{"compound": "YRu", "space_group": "Pm-3m", "method": "DFT (PBEsol)", "energy of formation [eV/atom]": -0.22}
{"compound": "MnPd7Sb2Te2", "space_group": "I4/mmm", "method": "r2SCAN meta-GGA", "electrons per atom (filled shells, Mn 3d)": 5.4, "band centre from the Fermi level (filled shells, Mn 3d) [eV]": -2.94, "electrons per atom (filled shells, Pd 4d)": 9.3, "band centre from the Fermi level (filled shells, Pd 4d) [eV]": -3.10, "electrons per atom (filled shells, Sb 5s)": 1.7, "band centre from the Fermi level (filled shells, Sb 5s) [eV]": -9.58}